First-principles data

zinc-blende indium phosphide, Li_i diffusion, +1 charge state | RPA+ on r²SCAN's orbitals | 3D migration barrier: 0.62 eV
Pt2RhSb (P4/mmm, #123), (111) surface, Pt2RhSb-terminated, with Pt2RhSb beneath | r2SCAN meta-GGA | isotropic part of the surface stress tensor (positive for tension): 4.4 N/m
ScAsS3 (P-1), no spin | r²SCAN+rVV10 | computed band gap Eg: 1.33 eV
Pd(SeO3)2 (P21/c, #14) | r2SCAN meta-GGA | Pugh ratio (K/G): 1.65 | longitudinal sound velocity: 3.94 km/s | speed of sound (transverse waves): 2.28 km/s | average sound velocity: 2.53 km/s | TD: 309 K | lower limit of lattice thermal conductivity: 0.80 W/(m·K)